1. C₁₀H₁₂AgF₃N₂O₂ [P-1]: r2SCAN+rVV10 number of 2p electrons per nitrogen atom in filled states 3.6, centroid of the occupied N 2p PDOS (E_VBM = 0) -4.96 eV, number of 1s electrons per hydrogen atom in filled states 0.7, centroid of the occupied H 1s PDOS (E_VBM = 0) -5.37 eV, number of 2p electrons per fluorine atom in filled states 5.1, centroid of the occupied F 2p PDOS (E_VBM = 0) -6.45 eV
2. Zn₂Mg₁₀Ba [Fmmm]: r²SCAN R(450 nm) 79 %, R(550 nm) 80 %, R(633 nm) 80 %, R(650 nm) 80 %
3. La4Ni5Cu2 [P2/m]: r²SCAN formation enthalpy -0.2 eV atom⁻¹
4. Zn2Ge2AsP3 [C2]: r2SCAN+rVV10 G-modulus 52 GPa, E 130 GPa
5. Cu₄Pt [I4/mmm], (110) face, 7.7 Å film: BEEF-vdW (remark: doubtful: it includes the strain energy of another functional's geometry) surface energy 1.5 J m-2
6. Zn₂Mo₃N [P4₁32]: r²SCAN R(450 nm) 51 %, R(550 nm) 53 %, R(633 nm) 54 %, R(650 nm) 54 %
7. AgCs [Fm-3m]: r2SCAN+rVV10 G-modulus 3 GPa, E 8 GPa
8. Sn₄Au₃CuSr₂ [P-4m2]: r²SCAN imaginary part of the dielectric constant due to interband transitions at 0.5 eV 59, imaginary part of the dielectric constant due to interband transitions at 0.75 eV 28, imaginary part of the dielectric constant due to interband transitions at 1 eV 17, imaginary part of the dielectric constant due to interband transitions at 1.25 eV 25, imaginary part of the dielectric constant due to interband transitions at 1.5 eV 14, imaginary part of the dielectric constant due to interband transitions at 2 eV 10